DFT results

SrSnSi3O9 [#188], (11-20) face, SiO2 termination above O by r2SCAN -> filled surface-state position with respect to the VB maximum 2.04 eV, lowest empty surface level below the bottom of the conduction band 1.79 eV, isotropic surface stress f (tensile positive) 1.5 N/m
double perovskite Ba2MgUO6, (111) face, half a layer of Mg termination above BaO3 by r2SCAN -> filled surface-state position with respect to the VB maximum 0.25 eV, isotropic surface stress f (tensile positive) -1.3 N/m